{"compound": "L21 MnFe₂Si", "method": "PBEsol", "volume of the conventional unit cell (16 atoms) [Å³]": 168.3, "volume per atom [Å³]": 10.52}